Q: What does EAM (force field) give for Mo₄Ta (Fmmm)?
A: The cell volume V is 320.3 Å³ and the number of atoms in the cell is 20.

Q: What does PET-OMat-S (machine-learned potential) give for Ge₄Pt₃Si (Pm)?
A: The cell volume V is 146.3 Å³, the number of atoms in the cell is 8 and the volume per atom is 18.29 Å³.